Calculated properties

Formula; Symmetry; System; Functional; Remark; Result
V2NiRh3; Cmmm; (110) surface, ending in half a plane of Ni over Rh; r2SCAN; -; specific surface energy 2.78 J/m²
BiFe(BO3)2; R-3; at 600 K; r2SCAN+U; -; "Λ_median of heat-carrying phonons 9.5 nm; median heat-carrier speed 2.8 km s⁻¹; median lifetime of the phonons responsible for heat conduction 3.3 ps"
LaScSe2; R3m; -; r2SCAN; -; "dip position in the reflection spectrum 450 nm; reflectivity at the bottom of the spectral dip 14 %"
Al₆C₃N₂; R3̄m; N_{Al} defect, 6c site (0, 0, 0.19), most favorable growth conditions for this defect; r2SCAN with HSE06 band edges; further charges may be stable; "formation energy E_f of the defect with charge +2 for a Fermi level at the top of the valence band 6.14 eV; formation energy E_f of the defect with charge +1 for a Fermi level at the top of the valence band 6.11 eV"